* Mn₇Pr₈GeO₂₄ (P1̄): r2SCAN+U (remark: 4f moments left out) magnetic moment per formula unit 29.00 μB